Simulation summary

Pd₂AuSn₂ [No. 156] by LDA => cell volume V 93.20 Å³, number of formula units Z 1